HSE06 run on CrMnWReTa4 in Pm, 2/2 superlattice finished: volume = 15.5 Å³/atom
r2SCAN run on SrYAgSe3 in C2/m, neutral Se-on-Ag antisite, 36-atom cell, from the pure elements finished: E_form = 1.40 eV
r²SCAN+rVV10 run on U2PaTl2S6 in C2/m finished: magnitude of the Pa spin magnetic moment with spin-orbit coupling = 0.89 Bohr magnetons, magnitude of the U spin magnetic moment with spin-orbit coupling = 2.31 Bohr magnetons
PBEsol + SOC run on BiLaS in P4/nmm finished: Tc with μ* = 0.10 = 0.00 K, Tc with μ* = 0.16 = 0.00 K
r2SCAN run on SnZr3O4F6 in Fm-3m finished: electron density-of-states effective mass = 3.3 m₀, effective DOS Nc (T = 300 K) = 1.5e+20 per cm³, energy separation to the next conduction band = 0.65 eV, valence-band hole effective mass = 0.85 m₀, density-of-states mass md* for holes = 0.84 m₀, effective valence band density of states (300 K) = 1.9e+19 per cm³
r2SCAN run on Hf3PtCu2 in P-3m1 finished: R at λ = 450 nm = 40 %, R at λ = 550 nm = 52 %, R at λ = 633 nm = 56 %, R at λ = 650 nm = 58 %
r2SCAN run on AuNb8(110) in I4/mmm, 6.8 Å thin film finished: workfunction = 4.52 eV
HSE06 run on In2PbS5 in P1, on the lattice of In2SnS5 finished: CBM effective mass = 0.36 m₀
r²SCAN+rVV10 run on PtY8Te4Se3 in R-3m finished: ε′(633 nm) = 1.6, optical dielectric constant (imaginary part, 633 nm) = 6.4
r2SCAN run on Au5AgY6 in Cmmm finished: density of states at the Fermi energy = 0.56 per eV per atom
r²SCAN with HSE06 band edges run on Mo4ThRb4O16 in C2/c, antisite Th on the Rb sublattice (Th(Rb)), Wyckoff position 8f (0.11, 0.25, 0.21) (remark: further charges may be stable) finished: no-phonon line energy for hole trapping by the defect in charge state +2 = 3.61 eV, lattice relaxation energy for hole capture by the +2 charge state = 1.28 eV, average vibrational quantum for hole capture by a center of charge +2 = 65 meV, classical barrier height Eb for nonradiative h⁺ capture at q = +2 = 1.05 eV, PL band maximum ħω_max for radiative capture of a VBM hole in charge state +2 = 2.33 eV, emission linewidth at 300 K for hole capture by the +2 charge state = 0.74 eV
r2SCAN run on Ni5Si2 in Cccm finished: compression modulus = 220 GPa
HISS run on In3AlP2AsSb in P1, +2% [010] uniaxial strain finished: minimum optical phonon frequency ω_min at the Γ point (imaginary modes negative) = 67.98 cm-1
r2SCAN run on CdLiRbCsF6 in F-43m (remark: doubtful: the cell and its end members may not have kept one structure) finished: excess enthalpy over a mechanical mixture of Fm-3m Rb2LiCdF6 and Fm-3m Cs2LiCdF6 = 5.158 meV atom⁻¹
r2SCAN run on PdNi2Si in Cmcm finished: hyperbolic bandwidth = 0.00 eV, mean imaginary dielectric constant ε₂ due to interband transitions at wavelengths of 800 to 2500 nm = 33
r2SCAN run on CuIr2Ni2 in P-1 finished: calculated Eg (with SOC) = 0.00 eV